First-principles data

IrNdGe (Pnma) | DFT-r2SCAN | per-atom electron population of the occupied Ge(4p) states: 2.8 | band center ε_4p − EF of occupied Ge states: -3.29 eV